{"compound": "orthorhombic CuNiSn", "space_group": "Imma", "system": "pressurized to 4.5 GPa", "method": "PBEsol+DMFT", "Sommerfeld coefficient [mJ/(mol K²)]": 5.172}